Simulation summary

Task: estimate the r2SCAN result for Sn₂Rh₄YCa in P4/mmm.
Answer: unit cell volume (8 atoms) 142.2 Å³